DFT results

Compound & Symmetry & Theory & Result \\
\hline
TaBiO5 & P4/n, no. 85 & DFT (r2SCAN) & conventional cell volume 193.0 Å³; number of atoms in the cell 14 \\
Ca2La2InSnGe4 & P2/m & BEEF-vdW & conventional cell volume 262.1 Å³; number of atoms in the cell 10; volume per atom 26.21 Å³ \\
Nb15In & Pm-3m, no. 221 & DFT (PBEsol) & unit cell volume 282.8 Å³; number of atoms in the cell 16 \\
Ge2Sb2Te2Se3 & P-3m1 & r2SCAN+D4 & unit-cell volume 246.7 Å³; number of atoms in the cell 9 \\
TlAgTiF6 & P3 & DFT (r2SCAN) & cell volume (Z = 1) 145.5 Å³ \\
AuSbO & Imma & r2SCAN+rVV10 & unit cell volume 257.0 Å³; number of atoms in the cell 12; volume per atom 21.42 Å³ \\
Ta2Sn & I4/mmm, no. 139 & DFT (r2SCAN) & cell volume V 113.8 Å³; number of atoms in the cell 6 \\
CdGeN2 & I-42d, no. 122 & SCAN0 & cell volume V (Z = 4) 205.1 Å³; volume per atom 12.82 Å³ \\
SrNiPb3 & I4mm & DFT (r2SCAN) & unit-cell volume (Z = 2) 272.8 Å³ \\
K2NaFeF6 & Fm-3m & DFT (PBEsol) & volume of the unit cell (Z = 4) 572.5 Å³; volume per atom 14.31 Å³ \\
Hg4MnSe4Te & I-4, no. 82 & DFT (r2SCAN) & conventional cell volume 592.9 Å³; number of atoms in the cell 20 \\
NaBa2SbO & P4/mmm, no. 123 & DFT (PBEsol) & unit cell volume (5 atoms) 139.3 Å³ \\